Calculated properties

According to r2SCAN with HSE06 band edges, F at the O position (FO) in spinel zinc gallium oxide (No. 227) (at the defect's most favorable μ limit) (remark: further charges may be stable) has a formation energy with Fermi level at valence band top (charge +1) of -3.10 eV and a formation energy with Fermi level at valence band top (charge 0) of 1.27 eV.
At the r²SCAN level, BaAgGaGe2 (I-4m2) shows a resistivity times mean free path along worst axis of 36.5 ×10⁻¹⁶ Ω m².
According to RPA, on RPBE's structures, Fe5Pt3(111) (No. 65) has an adsorption energy of H in the RPA of -0.45 eV.
At the r²SCAN level, Ge6Ir7Mn4 (No. 229) shows a magnetisation of 0.83 T and a spin polarisation at Fermi level of 34 %.
According to r²SCAN, In2AlGaSe4 (P1) (+1.6% biaxial strain in the (001) plane, other dimensions held) has a mean electronic relative permittivity of 8.007 and a long-wavelength refractive index (mean over directions) of 2.830.
At the r2SCAN+U level, MoO6Sc2V (No. 146) shows a formation energy of -3.05 eV/atom.
At the r²SCAN level, B2 YIr (Pm-3m) shows a states at Fermi level with spin-orbit coupling of 0.27 per eV per atom and a cohesive energy with spin-orbit coupling of 6.07 eV/atom.
According to r²SCAN, Be4LiP3 (No. 166) has an energy above hull of 15 meV/atom, a cohesive energy of 3.81 eV/atom and a density of 2.12 g/cm³.
According to GGA-PBEsol, SrHg2In2 (I4/mmm) has a volume of 26.5 Å³/atom.
At the HSE level, Ba at the K position (BaK) in AgK2O9Sb3 (No. 201) shows a transition level above valence band (+1/0) of 2.86 eV and a transition level below conduction band (+1/0) of 0.05 eV.
According to SOGGA, cuprous aluminum chloride (No. 82) (remark: without LO-TO splitting) has a highest zone-center phonon frequency of 471 cm-1.
At the r²SCAN level, AgBiOS (No. 54) shows an electron density of states mass of 0.39 m_e, an effective density of conduction states at 300 K of 6.1e+18 per cm³, a distance to the next conduction band of 0.11 eV, a hole mass of 0.72 m_e, a hole density of states mass of 1.8 m_e and an effective density of valence states at 300 K of 5.9e+19 per cm³.
At the r2SCAN+rVV10 level, C10H9ClCuN2O5 (No. 12) shows a quadrupole coupling size (Cu) of 29.2 MHz, a highest NQR line (Cu) of 14.6 MHz, a field gradient Vzz (Cl) of 0.34 ×10²¹ V/m², a field gradient's asymmetry (Cl) of 0.63, a quadrupole coupling size (Cl) of 0.677 MHz and a highest NQR line (Cl) of 0.360 MHz.
At the r²SCAN level, AgS4SnZr (No. 74) (remark: metallic, and in good metals electrons carry most of the heat) shows a bulk over shear modulus of 3.08, a longitudinal sound speed of 4.54 km/s, a transverse sound speed of 2.16 km/s, a mean sound speed of 2.43 km/s, a Debye temperature of 254 K and a minimum lattice thermal conductivity of 0.61 W/(m K).
According to r2SCAN+rVV10, BiPo2Rb (No. 166) has an electron mass (in the ab plane) of 0.072 m_e and an electron mass (along c) of 0.61 m_e.
According to r2SCANh, ZnTiMoO6 (R3) has a calculated least direct gap of 4.02 eV, a calculated band gap with spin-orbit coupling of 3.91 eV, a density of 4.73 g/cm³ and an energy above competing phases of 109 meV/atom.
At the r²SCAN level, Al2SSi (No. 122) shows a volume of 21.6 Å³/atom.
At the r²SCAN level, Ga3TaV4 (No. 71) shows a plasma frequency of 2.54 eV, a rms Fermi velocity of 2.52 ×10⁵ m/s, a resistivity times mean free path of 21.4 ×10⁻¹⁶ Ω m², a lowest plasma frequency of 2.36 eV, a highest plasma frequency of 2.70 eV and a resistivity times mean free path along best axis of 19.3 ×10⁻¹⁶ Ω m².
According to GGA-PBEsol, ordered Ti0.75Zr0.25Ru (No. 47) has an elastic Debye temperature of 463.4 K.
According to r²SCAN, Fe3TaTi2 (No. 123) has a colour CIELAB (L*) of 79, a colour CIELAB (a*) of 1, a colour CIELAB (b*) of 1 and a colour CIELAB (C*) of 1.
At the DFT-LDA level, Al2Na5 (No. 166) shows a density of states within about 0.2 eV of the Fermi level of 0.468 states/eV per atom.
At the HSE level, Bi2GaSn (No. 225) shows a bulk modulus of 49 GPa.
According to r²SCAN, Ca2Cu2Ga (No. 15) has an electrons per atom (filled shells, Cu 3d) of 9.8, a band centre from the Fermi level (filled shells, Cu 3d) of -3.07 eV, an electrons per atom (filled shells, Ga 4s) of 1.6, a band centre from the Fermi level (filled shells, Ga 4s) of -6.17 eV, an electrons per atom (filled shells, Ga 4p) of 3.4 and a band centre from the Fermi level (filled shells, Ga 4p) of -1.97 eV.
At the r2SCAN+U level, CrNb3O12Sr4 (No. 229) shows a wavelength (dip in reflectance) of 710 nm and a reflectance (dip in reflectance) of 2 %.
At the r²SCAN level, anglesite (lead sulphate) (No. 62) shows a field gradient Vzz (Pb) of -9.59 ×10²¹ V/m², a field gradient's asymmetry (Pb) of 0.82, a field gradient Vzz (S) of -0.72 ×10²¹ V/m², a field gradient's asymmetry (S) of 0.42, a quadrupole coupling size (S) of 1.21 MHz and a highest NQR line (S) of 0.621 MHz.
At the r²SCAN level, cesium heptafluorotungstate(VI) (No. 205) shows a highest phonon frequency of 698 cm-1, a mean phonon frequency of 293 cm-1, a Debye temperature of the mean phonon frequency of 561 K, a widest phonon gap of 170 cm-1, a zero point energy of 54.4 meV/atom and an isochoric specific heat at 298 K of 0.403 J/(g K).
At the HSE level, CrO5Sr2 (No. 12) shows a calculated band gap of 2.13 eV.
At the r²SCAN level, CaGeO6Se (No. 149) shows an elastic constant (C11) of 309 GPa, an elastic constant (C12) of 123 GPa, an elastic constant (C13) of 58.9 GPa, an elastic constant (C33) of 153 GPa, an elastic constant (C44) of 52.6 GPa and an elastic constant (C15) of -20.9 GPa.
According to r²SCAN, F at the O position adjacent to Sr at the Hf position (FO–SrHf) in ordered Hf0.5Zr0.5O2 (No. 7) (modeled as an ordered alloy) (remark: the host may rearrange around F_O–Sr_Hf(+2); the host may rearrange around F_O–Sr_Hf(+1)) has a transition level above valence band (+2/+1) of -0.02 eV.
At the r2SCAN+U level, CrFeO4Zn (No. 74) shows a mean phonon frequency (Zn) of 187 cm-1, a mean phonon frequency (Fe) of 248 cm-1, a mean phonon frequency (Cr) of 317 cm-1 and a mean phonon frequency (O) of 468 cm-1.
According to r²SCAN, Ca3MgN6Ta2 (No. 12) has a formation energy of -1.43 eV/atom.
According to r²SCAN, Ge at the Zr position adjacent to Ge at the Zr position (GeZr–GeZr) in baddeleyite (zirconium oxide) has a binding energy (positive if they attract) (Ge_Zr(0) + Ge_Zr(+1) → Ge_Zr–Ge_Zr(+1)) of 0.50 eV, a binding energy (positive if they attract) (Ge_Zr(0) + Ge_Zr(0) → Ge_Zr–Ge_Zr(0)) of 0.36 eV, a binding energy (positive if they attract) (Ge_Zr(-2) + Ge_Zr(0) → Ge_Zr–Ge_Zr(-2)) of 0.44 eV and a binding energy (positive if they attract) (Ge_Zr(-2) + Ge_Zr(-2) → Ge_Zr–Ge_Zr(-4)) of -0.38 eV.